DFT-PBEsol run on cubic Mg1 O6 Sr2 U1 in Fm-3m, No. 225 finished: elastic constant C44 = 54.63 GPa, Poisson's ratio (Hill average) = 0.290, longitudinal speed of sound in a polycrystal = 5.545 km/s, transverse speed of sound in a polycrystal = 3.013 km/s, elastic Debye temperature = 417.8 K
PET-OMat-S (machine-learned potential) run on CaZr2Pt2 in I4/mmm finished: elastic constant C44 = 25.31 GPa, Poisson's ratio (Hill average) = 0.355, longitudinal speed of sound in a polycrystal = 4.112 km/s, transverse speed of sound in a polycrystal = 1.952 km/s, elastic Debye temperature = 228.5 K
DFT-PBEsol run on cubic Mo1 Ta2 W1 in F-43m, No. 216 finished: elastic constant C44 = 69.65 GPa, Poisson's ratio (Hill average) = 0.356, longitudinal speed of sound in a polycrystal = 4.739 km/s, transverse speed of sound in a polycrystal = 2.241 km/s, elastic Debye temperature = 295.4 K
SG4 run on NaCa4B3N6 in Im-3m finished: elastic constant C44 = 32.75 GPa, Poisson's ratio (Hill average) = 0.267, longitudinal speed of sound in a polycrystal = 7.571 km/s, transverse speed of sound in a polycrystal = 4.268 km/s, elastic Debye temperature = 596.9 K
MACE-MPA-0 (machine-learned potential) run on rhombohedral Mg1 Pb3 Sn1 Te5 in R3m, No. 160 finished: elastic constant C44 = 29.57 GPa, Poisson's ratio (Hill average) = 0.279, longitudinal speed of sound in a polycrystal = 3.072 km/s, transverse speed of sound in a polycrystal = 1.701 km/s, elastic Debye temperature = 175.6 K
PET-MAD-S 1.6 (machine-learned potential) run on tetragonal Ag2 Ba1 Ca1 F2 Te2 in P4mm, No. 99 finished: elastic constant C44 = 22.68 GPa, Poisson's ratio (Hill average) = 0.318, longitudinal speed of sound in a polycrystal = 3.569 km/s, transverse speed of sound in a polycrystal = 1.843 km/s, elastic Debye temperature = 215.9 K
PET-OMat-S (machine-learned potential) run on NbNiGe in P63mc finished: elastic constant C44 = 87.95 GPa, Poisson's ratio (Hill average) = 0.298, longitudinal speed of sound in a polycrystal = 5.666 km/s, transverse speed of sound in a polycrystal = 3.039 km/s, elastic Debye temperature = 412.2 K
PET-OMAD-S+D3(BJ) (machine-learned potential) run on tetragonal Al2 As1 Ga1 Sb2 in I-4m2, No. 119 finished: elastic constant C44 = 40.14 GPa, Poisson's ratio (Hill average) = 0.283, Vickers hardness (empirical estimate) = 4.556 GPa, longitudinal speed of sound in a polycrystal = 4.594 km/s, transverse speed of sound in a polycrystal = 2.526 km/s, elastic Debye temperature = 283.4 K